First-principles data

At the r2SCAN+U level, MnNb2O6 (Pbcn) shows a unit-cell volume of 425.2 Å³ and a number of formula units Z of 4. According to r2SCAN meta-GGA, Zn<sub>3</sub>AsPO<sub>8</sub> (P1) has a unit cell volume (Z = 1) of 151.3 Å³. At the PET-OMat-S (machine-learned potential) level, ordered Si<sub>0.5</sub>Ge<sub>0.5</sub> (R-3m) shows a unit-cell volume (hexagonal axes) of 528.1 Å³ and a number of atoms in the cell of 24. According to r2SCAN meta-GGA, bismuth trioxide (P-42<sub>1</sub>c) has a conventional cell volume (20 atoms) of 347.6 Å³ and a volume per atom of 17.38 Å³. At the r2SCAN meta-GGA level, YPt<sub>2</sub>Pb (P6<sub>3</sub>/mmc) shows a cell volume V (Z = 2) of 168.4 Å³ and a volume per atom of 21.05 Å³. At the DFT (PBEsol) level, SrSnSe2 (Cm) shows a volume of the unit cell of 227.3 Å³, a number of formula units Z of 2 and a volume per atom of 28.41 Å³. At the r2SCAN meta-GGA level, In<sub>4</sub>PN<sub>3</sub> (P-43m) shows a unit cell volume (8 atoms) of 143.0 Å³ and a volume per atom of 17.87 Å³. At the r2SCAN meta-GGA level, Pd2CuSb (P3m1) shows a unit cell volume of 67.88 Å³ and a number of formula units Z of 1. According to DFT (PBEsol), ordered Ta<sub>0.5</sub>Nb<sub>0.5</sub>S<sub>4</sub> (P422) has a volume of the conventional unit cell (10 atoms) of 181.9 Å³ and a volume per atom of 18.19 Å³. According to r2SCAN meta-GGA, In<sub>2</sub>Ga<sub>4</sub>PBi<sub>5</sub> (P3m1) has a cell volume V (Z = 1) of 383.3 Å³. At the r2SCAN meta-GGA level, Ru<sub>2</sub>TaIn (Fm-3m) shows a volume of the unit cell (16 atoms) of 253.6 Å³. At the r2SCAN meta-GGA level, Ag<sub>7</sub>PbP<sub>3</sub>S<sub>12</sub> (P2<sub>1</sub>/c) shows a unit cell volume (Z = 4) of 2015 Å³ and a volume per atom of 21.90 Å³. According to PBE+D3(BJ), ordered InSe<sub>0.5</sub>S<sub>0.5</sub> (P2/m) has a unit cell volume of 196.4 Å³ and a number of atoms in the cell of 8. At the r2SCAN meta-GGA level, Mn<sub>3</sub>HgS<sub>2</sub>Te<sub>2</sub> (P3m1) (remark: not the ground state) shows a cell volume V of 221.6 Å³ and a number of formula units Z of 1. According to PET-OMAD-S (machine-learned potential), LiRuGa<sub>2</sub> (Fm-3m) has a volume of the conventional unit cell of 214.0 Å³, a number of atoms in the cell of 16 and a volume per atom of 13.38 Å³. According to HSE06+D3(BJ), CdAsSe<sub>3</sub> (R-3) has a unit cell volume (hexagonal axes) of 732.0 Å³ and a number of formula units Z of 6. According to r2SCAN meta-GGA, Cr<sub>5</sub>Ga<sub>2</sub>C<sub>3</sub> (R-3m) has a unit cell volume (hexagonal axes, 30 atoms) of 314.8 Å³. At the r2SCAN meta-GGA level, ReAlSi (P4/nmm) shows a unit-cell volume of 81.00 Å³, a number of formula units Z of 2 and a volume per atom of 13.50 Å³. According to r2SCAN meta-GGA, LaMg<sub>11</sub>Ni (C2/m) has a volume of the conventional unit cell of 580.6 Å³ and a number of formula units Z of 2. At the r2SCAN meta-GGA level, Dy<sub>5</sub>Rh<sub>2</sub>O<sub>12</sub> (C2/m) shows a cell volume V (38 atoms) of 494.8 Å³. At the MACE-MPA-0 (machine-learned potential) level, Ag<sub>2</sub>BiGaTe<sub>4</sub> (I-4) shows a unit cell volume of 575.0 Å³ and a number of atoms in the cell of 16. According to r2SCAN meta-GGA, EuThRh<sub>2</sub>H<sub>6</sub> (Fm-3m) has a volume of the conventional unit cell of 419.6 Å³ and a number of atoms in the cell of 40. At the DFT (PBEsol) level, VPb (P2<sub>1</sub>3) shows a unit cell volume (8 atoms) of 150.2 Å³. According to PET-OMat-S (machine-learned potential), YAuSn (P6<sub>3</sub>mc) has a volume of the unit cell of 143.2 Å³ and a number of atoms in the cell of 6.